Simulation summary

Formula & Space group & Method & Result \\
\hline
Pd₃AgHg₂ & Cmmm & r²SCAN & energy above hull 0.0 meV/atom; cohesive energy 2.89 eV/atom; states at Fermi level 0.23 per eV per atom; unenhanced Sommerfeld coefficient 3.30 mJ/(mol K²); density 13.48 g/cm³; formation energy with spin-orbit coupling -0.234 eV/atom \\
CaCu₂P₄ & Fddd & r²SCAN & energy above hull 35 meV/atom; cohesive energy 3.84 eV/atom; states at Fermi level 0.13 per eV per atom; unenhanced Sommerfeld coefficient 2.17 mJ/(mol K²); density 3.95 g/cm³ \\